Formula, Symmetry, Theory, p-type carrier mobility at 600 K computed with AMSET [cm2/V·s], "(S²σ)_max for hole doping (AMSET, T = 600 K) [μW/(cm K²)]", AMSET-predicted Seebeck coefficient α at nh = 10¹⁹ cm⁻³ and T = 600 K [μV K⁻¹], "ZT_max (p-type, T = 600 K, κph assumed)", Hole mobility μh at 600 K along the second-highest-mobility axis (AMSET) [cm2/V·s], Fröhlich scattering rate for holes in the pristine material at 600 K [per ps]
RbCu2TaTe4, "Ama2, orthorhombic", "AMSET without the carriers' screening of phonons (r2SCAN's bands fitted to HSE06's, with spin-orbit coupling)", 8, 5.5, 421, 0.28, 7, 235.6